First-principles data

| compound | space group | case | theory | result |
|---|---|---|---|---|
| alpha-Cu3V2O8 | P-1 | Bi substituting for V, 1 in 4 | HLE16 | net spin magnetic moment per cell 6 μB; maximum atom-resolved spin moment 0.497 μB |
| magnesium zinc oxide (MgZnO2) | I-42d, #122 | manganese incorporated on the zinc sublattice (Mn_Zn), (001)-oriented, in-plane biaxial strain of +0.75%, 1 of 8 sites doped | PBEsol+SOC | net spin magnetic moment per cell 5 μB; maximum atom-resolved spin moment 4.270 μB; max. abs. orbital moment on a single atom 0.001 μB |